Calculated properties

Within r²SCAN, ordered Mg0.5Zn0.5Cu2 in F-43m is found to have a ⟨q_Bader⟩(Mg) of 1.60 e, a ⟨q_Bader⟩(Cu) of -0.41 e and a ⟨q_Bader⟩(Zn) of 0.05 e.

Holes in YScO3 in Imma was studied in r2SCAN+SOC, where its maximum S²σ/τ at 300 K equals 5.0 ×10¹⁰ W/(m K² s), its maximum S²σ/τ at 600 K equals 13 ×10¹⁰ W/(m K² s) and its maximum S²σ/τ at 900 K equals 24 ×10¹⁰ W/(m K² s).

A defect pair of Zr substituting for In and Zr substituting for In in bixbyite In2O3 in Ia-3 was studied in r²SCAN, where its lowest energy found at a separation of 5.08 Å relative to the nearest-neighbor pair (charge state +2) equals 0.00 eV and its lowest energy found at a separation of 5.13 Å relative to the nearest-neighbor pair (charge state +2) equals 0.00 eV.

Within HSE, Re3Se2Te4 in P-6m2 is found to have a density of states within about 0.2 eV of the Fermi energy of 0.320 states/eV per atom, a spin polarization near the Fermi level of 77.66 % and a maximum local spin moment of 1.072 μB.

Within r2SCAN+rVV10, CsNaTe in P4/nmm is found to have an rms vibrational amplitude of cesium along a single axis at T = 298 K of 0.170 angstrom, an rms vibrational amplitude of sodium along a single axis at T = 298 K of 0.160 angstrom and an rms vibrational amplitude of tellurium along a single axis at T = 298 K of 0.142 angstrom.

Cl substituting for O in Bi4V2O11 in P-1 (Wyckoff position 2i (0.02, 0.76, 0.49)) was studied in r2SCAN with HSE06 band edges (remark: further charges may be stable), where its zero-phonon line for hole capture in charge state 0 equals 2.76 eV, its Franck-Condon shift dFC for capture of a hole by a center of charge 0 equals 0.72 eV, its mean phonon energy Eph for capture of a hole by the 0 charge state equals 77 meV, its classical hole capture barrier from the configuration coordinate diagram (initial charge 0) equals 1.45 eV, its peak photon energy emitted if hole capture by the 0 charge state is radiative equals 2.04 eV and its 300 K emission peak width (FWHM) for capture of a VBM hole by the 0 charge state equals 0.58 eV.

A (011)-oriented surface of TiV15O24 in P1 (terminated by 4 O, with 4 V, 4 O and TiV3 beneath) was studied in r²SCAN, where its work function equals 3.70 eV.

U2Cu4As5 in I4/mmm was studied in r²SCAN, where its magnitude of the U spin magnetic moment with spin-orbit coupling equals 2.07 μB.

A Ge antisite on the Al site in Al2GeO4F2 in Pnma (in the growth limit that most favours this defect) was studied in r2SCAN with HSE06 band edges, where its formation energy (charge +1, Fermi level at VBM) equals -2.79 eV, its formation energy (charge 0, Fermi level at VBM) equals 2.54 eV and its formation energy (charge -1, Fermi level at VBM) equals 7.63 eV.

FrSnSb in P63mc was studied in r2SCAN+rVV10, where its ⟨q_Bader⟩(Fr) equals 0.68 e, its ⟨q_Bader⟩(Sn) equals 0.01 e and its ⟨q_Bader⟩(Sb) equals -0.69 e.

FeTi3V2(PO4)6 in R3 was studied in r2SCAN+U, where its E_hull equals 24 meV/atom and its crystallographic density Dx equals 3.29 g cm⁻³.

CuRh2Te4 in Fd-3m was studied in r²SCAN, where its bulk modulus K equals 82 GPa.

F-43m ZnSe(110) covered by F-43m Li2AgSb(110) was studied in r2SCAN+rVV10 with HSE06 band edges, where its valence-band offset (film minus the substrate) equals 1.96 eV and its conduction-band offset (film minus the substrate) equals 0.28 eV.

CdZn3GeO6 in R3m was studied in HSE, where its computed band-gap energy equals 1.29 eV.

AgMn2GeTe4 in I-42m was studied in r2SCAN+rVV10, where its partial DOS of Ag 4d states at EF per eV and Ag atom equals 0.008, its partial DOS of Mn 3d states at EF per eV and Mn atom equals 0.027, its partial DOS of Ge 4s states at EF per eV and Ge atom equals 0.061, its partial DOS of Ge 4p states at EF per eV and Ge atom equals 0.003, its partial DOS of Te 5s states at EF per eV and Te atom equals 0.002 and its partial DOS of Te 5p states at EF per eV and Te atom equals 0.045.

ordered Ga0.75Al0.25P0.5Sb0.5 in Cmm2 was studied in GGA-PBEsol (remark: doubtful: the gap is so narrow that the bands may be inverted), where its electron effective mass equals 0.06 m₀.

Within r²SCAN, ordered TiSe0.5S1.5 in P-3m1 is found to have a magnetic moment of 0.00 μB/atom.

Within r2SCAN with HSE06 band edges, Ga vacancy in Ca3Ga2N4 in C2/c (in the growth that favours it most) (remark: further charges may be stable) is found to have a formation energy (charge -2, Fermi level at VBM) of 6.17 eV and a formation energy (charge -3, Fermi level at VBM) of 7.25 eV.

Mn5Co2 in R-3m was studied in r²SCAN, where its volume per atom equals 12.7 Å^3/atom.

Rb2GeO2S in C2/c was studied in r2SCAN+rVV10, where its E_f equals -1.70 eV/atom.

Within r²SCAN, LiPd2O4 in Imma is found to have a Bader volume averaged over Li sites of 3.5 Å3, a Bader volume averaged over Pd sites of 11.8 Å3 and a Bader volume averaged over O sites of 13.2 Å3.

Within r2SCAN+SOC, conduction-band electrons in CaBi6V4O20 in P-1 (remark: The electrons are so heavy that they may hop rather than move in bands, which the calculation assumes) is found to have a thermoelectric power at 300 K and a carrier density of 1e+18 cm⁻³ of -684 μV/K, a thermoelectric power at 300 K and a carrier density of 1e+19 cm⁻³ of -486 μV/K, a thermoelectric power at 300 K and a carrier density of 1e+20 cm⁻³ of -288 μV/K and a thermoelectric power at 300 K and a carrier density of 1e+21 cm⁻³ of -85 μV/K.

YWB3 in P21/m was studied in r²SCAN, where its elastic stiffness constant C11 equals 429 GPa, its elastic stiffness constant C12 equals 81.8 GPa, its elastic stiffness constant C13 equals 126 GPa, its elastic stiffness constant C22 equals 491 GPa, its elastic stiffness constant C23 equals 106 GPa and its elastic stiffness constant C33 equals 422 GPa.

Mn2Ni3P in R-3m was studied in r²SCAN, where its magnetic moment equals 0.00 μB/atom.

B on Si's site next to a vacancy of Ge in zinc-blende SiGe in F-43m (an ordered alloy) was studied in HSE (remark: B_Si–v_Ge(-1) can rearrange into a lower defect; another spin is within 0.1 eV), where its total magnetisation (charge state -1) equals 0 μB.

P4mm PbTiO3(100) on Cm ScAl3N4(010) [wurtzite (11-20)] was studied in r2SCAN+rVV10 with HSE06 band edges, where its valence-band offset (film minus the substrate) equals 0.39 eV and its conduction-band offset (film minus the substrate) equals -1.80 eV.

Within r2SCAN+SOC, Sr2MnAs2 in Ibam is found to have a MAE per unit volume of 0.0078 MJ/m³ and an E_MCA of 0.0065 meV per magnetic atom.

Within GGA-PBEsol, Cr4PdAlS8 in F-43m (↑↑↓↓ spin order) is found to have a mean nearest-neighbour (NN) spacing of 2.305 angstrom.

A Sb antisite on the Se site in YSbSe3 in P21/m (site multiplicity 2, Wyckoff letter e, coordinates 0.42 0.25 0.34) was studied in r2SCAN+rVV10 with HSE06 band edges, where its (0/-1) defect level above the top of the valence band equals 0.43 eV and its (0/-1) defect level below the bottom of the conduction band equals 0.90 eV.

Within PET-MAD-S 1.6+D3(BJ) (machine-learned potential), a free-standing 2D crystal of InRhF6 in C2/m (2 layers thick) is found to have an energy of cleavage of 0.36 J/m2.

TiCoSi in Pnma (-1.6% isotropic strain within the (001) plane) was studied in r²SCAN, where its computed band-gap energy equals 0.00 eV.

Within r2SCAN+rVV10, PdRhTe2 in P-3m1 is found to have a volume per atom of 20.7 Å^3/atom.